Simulation summary

rev-vdW-DF2 gives Sn2SSe (Pmc21) a volume of the unit cell of 208.0 Å³ and a number of atoms in the cell of 8.

PET-OMat-S+D3(BJ) (machine-learned potential) gives rhombohedral Li<sub>2</sub>TaNbO<sub>6</sub> (R-3, #148) a conventional cell volume (hexagonal axes, 30 atoms) of 321.2 Å³.

PET-OMat-S+D3(BJ) (machine-learned potential) predicts that Cs3TeH (Pm-3m) has a cell volume (5 atoms) of 200.4 Å³.

r2SCAN+D3(BJ) predicts that Si4H11NO2Te (Pmn21) has a unit cell volume of 524.7 Å³, a number of formula units Z of 2 and a volume per atom of 13.81 Å³.

vdW-DF-cx predicts that tetragonal YCrO<sub>4</sub> (I4<sub>1</sub>/amd, #141) has a cell volume V of 316.3 Å³ and a number of atoms in the cell of 24.

DFT-PBEsol predicts that tetragonal lithium aluminum selenide (LiAlSe2) (#122) has a volume of the unit cell of 369.6 Å³ and a number of formula units Z of 4.

optB86b-vdW gives α-NbPd<sub>3</sub> a volume of the unit cell of 122.6 Å³, a number of formula units Z of 2 and a volume per atom of 15.32 Å³.

r2SCAN+rVV10 gives tetragonal NaLiB<sub>3</sub>O (I4/mmm, #139) a unit cell volume of 220.6 Å³ and a number of atoms in the cell of 24.

r2SCAN+rVV10 gives triclinic C<sub>24</sub>H<sub>23</sub>NO<sub>5</sub>S (P1, #1) a unit cell volume (Z = 1) of 521.1 Å³ and a volume per atom of 9.650 Å³.

DFT-PBEsol gives LiSi (Immm) a volume of the conventional unit cell of 145.9 Å³ and a number of formula units Z of 4.

DFT-r2SCAN gives Ag3SbO4 (P-43n) a cell volume of 246.5 Å³ and a number of formula units Z of 2.

DFT-r2SCAN predicts that tetragonal La<sub>4</sub>P<sub>3</sub>Se (I4/mmm, #139) has a cell volume V (Z = 2) of 448.0 Å³.

r2SCAN+U predicts that orthorhombic FeMoTeO<sub>6</sub> (P2<sub>1</sub>2<sub>1</sub>2, #18) has a unit cell volume (Z = 2) of 241.6 Å³ and a volume per atom of 13.42 Å³.

HSE06+D3 predicts that orthorhombic H<sub>5</sub>NCl<sub>2</sub> (Imm2, #44) has a conventional cell volume of 222.8 Å³, a number of formula units Z of 2 and a volume per atom of 13.92 Å³.

PET-OMat-S (machine-learned potential) gives tetragonal V<sub>2</sub>MoNi (P4/mmm, #123) a cell volume V of 53.44 Å³ and a number of formula units Z of 1.

DFT-PBEsol predicts that rhombohedral In<sub>3</sub>Ga<sub>4</sub>Sb<sub>3</sub>As<sub>4</sub> (R3m, #160) has a volume of the unit cell (hexagonal axes) of 1159 Å³ and a number of atoms in the cell of 42.

DFT-r2SCAN gives monoclinic EuSi(PO<sub>4</sub>)<sub>2</sub> (C2/m, #12) a cell volume V (24 atoms) of 280.3 Å³.

DFT-r2SCAN gives trigonal TiTaWC<sub>3</sub> (P3m1, #156) a cell volume of 63.18 Å³ and a number of formula units Z of 1.

vdW-DF-C09 gives tetragonal Al<sub>4</sub>AsSb<sub>3</sub> (I-42m, #121) a conventional cell volume (16 atoms) of 447.2 Å³.

DFT-PBEsol gives cubic Li<sub>2</sub>AuGa (F-43m, #216) a unit cell volume (16 atoms) of 231.3 Å³.

PET-MAD-S 1.6 (machine-learned potential) gives orthorhombic RbLiTa<sub>2</sub>O<sub>6</sub> (Amm2, #38) a conventional cell volume of 255.4 Å³, a number of formula units Z of 2 and a volume per atom of 12.77 Å³.

DFT-r2SCAN gives Nb6MoCr (I4/mmm) a unit-cell volume of 269.5 Å³ and a number of formula units Z of 2.

DFT-HSE06 gives BaIr2Co (R3m) a volume of the conventional unit cell (hexagonal axes) of 275.4 Å³, a number of formula units Z of 3 and a volume per atom of 22.95 Å³.

PET-OMat-S (machine-learned potential) predicts that orthorhombic Sc<sub>6</sub>Ru<sub>3</sub>Pt<sub>2</sub> (Immm, #71) has a volume of the unit cell of 401.9 Å³ and a number of formula units Z of 2.